Formula, Symmetry, Theory, Cell volume [Å³], Number of atoms in the cell
ScGaN2, P4/mmm, SevenNet-l3i5 (machine-learned potential), 43.39, 4
V5Si, Cmmm, r²SCAN+D3(BJ), 153.2, 12